DFT results

copper oxide (Cu8O11) (Fdd2)
functional: r2SCAN
remark: the magnetic order is undecided
total spin moment per formula unit: 1.57 μB

barium silver nickel fluoride (BaAgNi2F7) (Imma)
functional: PBE+U
total magnetic moment per formula unit: 0.00 μ_B